Calculated properties

r²SCAN gives Tb3WO6(BO3) (space group P63) (remark: signs depend on the cell's orientation) a Pockels coefficient r33 of 1.76 pm/V, a Pockels coefficient r13 of 0.16 pm/V, a Pockels coefficient r41 of -0.11 pm/V and a Pockels coefficient r51 of -0.09 pm/V.
r2SCAN and r2SCAN+rVV10 predicts that Sr9As4S15 (space group R3m) (remark: signs depend on the cell's orientation) has a Pockels coefficient r33 of 6.77 pm/V, a Pockels coefficient r51 of 1.71 pm/V, a Pockels coefficient r13 of 1.40 pm/V and a Pockels coefficient r22 of 0.36 pm/V.